compound, symmetry, functional, result
Pb7ScTi8O24, P4mm, r²SCAN, cell volume V (40 atoms) 521.6 Å³
Ga2AlTe3, "C2/m, #12", r²SCAN, cell volume (Z = 4) 782.2 Å³
H2PtO2, P-3m1, LDA+U, cell volume V (Z = 1) 41.15 Å³; volume per atom 8.230 Å³
VF3, "Pm-3m, #221", vdW-DF-cx, unit cell volume (Z = 1) 56.93 Å³; volume per atom 14.23 Å³